r2SCAN run on CdMgP4Si2 in I-4, tetragonal finished: magnetic moment = 0.00 μB per formula unit
r2SCAN run on AlMnZn6 in P4/mmm, tetragonal finished: net magnetic moment = 0.00 μB per formula unit
r2SCAN run on Al2BeC2 in P-3m1, trigonal finished: magnetic moment = 0.00 μB/formula unit
r2SCAN run on AgCuF6Fe in C2, monoclinic finished: net magnetic moment = 4.00 μB per formula unit
MS-PBEl run on cubic perovskite SrFeO3 in Pm-3m finished: magnetic moment = 3.69 μB/formula unit
r2SCAN run on ORb2Te in Cmc2_1, orthorhombic finished: magnetic moment = 0.00 μB per formula unit
HSE06 run on La3O12Sc5 in Pm, monoclinic finished: total spin moment = 0.00 μB/formula unit
r²SCAN+rVV10 run on Au2NaP3 in C2/c, monoclinic finished: net moment = 0.00 μB/formula unit
r2SCAN run on F2HOSb in Cc, monoclinic finished: magnetic moment = 0.00 μB per formula unit
r²SCAN+rVV10 run on Ba2CuLi in P6_3/mmc, hexagonal finished: total magnetic moment per formula unit = 0.00 μB
PBE+U run on Mn2O6SnZr in R3, rhombohedral finished: magnetic moment = 0.00 μB per formula unit
r²SCAN+rVV10 run on Sn5PoTe4 in R3m finished: net moment per formula unit = 0.00 μB
PBE+U run on As12Eu3Sn3Sr11 in R3, rhombohedral (remark: another spin order may be lower) finished: total spin moment = 21.00 μB per formula unit
r2SCAN run on CdBi2O in P2/m finished: total magnetization = 0.00 μB per formula unit
HSE06 run on KScSe2 in R-3m finished: total spin moment per formula unit = 0.00 μB
r2SCAN run on CrTc in Pm-3m, cubic finished: total magnetization = 0.9 μB per formula unit
r2SCAN run on F5MnZn in P-1, triclinic finished: total magnetic moment = 4.00 μB/formula unit
r2SCAN run on Be3Eu2F12Li2 in P2_13, cubic (remark: the magnetic order is undecided) finished: magnetic moment = 14.00 μB/formula unit
r2SCAN run on half-Heusler LuPdSb finished: total magnetic moment per formula unit = 0.00 μB
r²SCAN+D4 run on Bi2ZnTe4 in C2 finished: total magnetic moment = 0.00 μB per formula unit
r2SCAN run on LiMgPdSn-type AlCoMnNi finished: net magnetic moment = 5.0 μB/formula unit
HSE06 run on BaO6RhSb in P-31c, trigonal (remark: another spin order may be lower) finished: total spin moment = 2.00 μB/formula unit
r²SCAN+rVV10 run on Ni2PdRh2 in Immm, orthorhombic (remark: another spin order may be lower) finished: net moment per formula unit = 3.58 μB
r²SCAN+rVV10 run on IrKO6Ta in Imm2, orthorhombic finished: total magnetic moment = 0.00 μB/formula unit
HISS run on CoFe7 in R-3m, rhombohedral finished: total magnetic moment = 23.19 μB per formula unit
PBEsol+U run on Al3Cd2CrO8 in R-3m, rhombohedral (remark: another spin order may be lower) finished: magnetic moment = 3.00 μB/formula unit
PBEsol run on Al7Au3Ho in R-3c, rhombohedral (remark: 4f moments left out) finished: total magnetic moment per formula unit = 0.00 μB
r²SCAN+rVV10 run on H2O2Sr in Pnma, orthorhombic finished: magnetic moment = 0.00 μB per formula unit
r2SCAN run on CoNi3Se4 in P-43m finished: total spin moment = 1.45 μB per formula unit
r²SCAN+rVV10 run on HSeZr in P-6m2, hexagonal finished: M_tot per f.u. = 0.00 μB
LDA run on Al3Co3MoNb in Pmm2, orthorhombic (remark: another spin order may be lower) finished: net magnetic moment = 1.84 μB/formula unit
r²SCAN+rVV10 run on Ca2Ni3Sr in C2/m, monoclinic (remark: the magnetic order is undecided) finished: total spin moment per formula unit = 0.44 μB